DFT results

## P6/mmm YCu5(10-10) on Pna21 MgSiN2(120)
r2SCAN+rVV10 with HSE06 band edges results
remark: this method failed a lab check: a barrier's change between two metals on one substrate
n-type Schottky barrier height: 2.80 eV
p-type Schottky barrier height: 2.78 eV

## Cu/AlSb(110) interface
r2SCAN with HSE06 band edges results
remark: this method failed a lab check: a barrier's change between two contacts on one III–V crystal; this method failed a lab check: a barrier's change between two nitrides or other such compounds on Si or Ge
n-type Schottky barrier height: 0.870 eV
p-type Schottky barrier height: 0.701 eV
experiment: Cu on AlSb: Schottky barrier for holes = 0.44 eV (p-type)

## I-4 Zr3Te(110) on P63/mmc BaAgP(11-20)
r2SCAN+rVV10 with HSE06 band edges results
remark: this method failed a lab check: a barrier's change between two metals on one substrate
n-type Schottky barrier height: 0.20 eV
p-type Schottky barrier height: 0.53 eV

## cubic PtAl(100)/tetragonal Si3Ge(110) [diamond structure (100)] interface
r2SCAN+rVV10 with HSE06 band edges results
remark: this method failed a lab check: a barrier's change between two metals on one substrate
n-type Schottky barrier height: 0.51 eV
p-type Schottky barrier height: 0.32 eV